Crystal; Symmetry; Theory; Remark; Mixing energy relative to Mg2GeSiN4 and Mg2GeSnN4 in the I-4 structure [meV/atom]
ordered MgGe0.5Sn0.25Si0.25N2; C2; SCAN; doubtful: it includes the strain energy of another functional's geometry; 26.69